Computed values

compound	method	shift of the vacuum level caused by the 2D overlayer [eV]
ML SnSe/Zn(10-10)	r²SCAN+rVV10	-0.204